First-principles data

C15 NdPt$_{2}$ was studied in LAK, where its cell volume V equals 486.5 Å³, its number of formula units Z equals 8 and its volume per atom equals 20.27 Å³.

high-temperature Ru$_{2}$Ge$_{3}$ was studied in MACE-MPA-0 (machine-learned potential), where its cell volume V equals 311.5 Å³, its number of atoms in the cell equals 20 and its volume per atom equals 15.58 Å³.

Within DFT-PBE, high-temperature clinoenstatite (MgSiO3) (C2/c) is found to have a cell volume V of 447.2 Å³, a number of formula units Z of 8 and a volume per atom of 11.18 Å³.

Within PET-MAD-S 1.6 (machine-learned potential), cubic V$_{3}$Mo (Fm-3m, #225) is found to have a cell volume V of 223.5 Å³ and a number of formula units Z of 4.

Within DFT (LDA), In2Ga2AlSb5 (R3m) is found to have a cell volume V (hexagonal axes) of 908.4 Å³ and a number of formula units Z of 3.

InGaAl2N4 (indium gallium aluminum nitride) (I-42m, tetragonal) was studied in DFT-PBE, where its cell volume V (16 atoms) equals 193.8 Å³ and its volume per atom equals 12.11 Å³.

TaVW2S8 (Pmm2) was studied in r2SCAN+rVV10, where its cell volume V equals 219.8 Å³ and its number of formula units Z equals 1.

trigonal W$_{2}$SSe$_{3}$ (P-3m1, #164) was studied in rVV10, where its cell volume V (12 atoms) equals 249.5 Å³ and its volume per atom equals 20.79 Å³.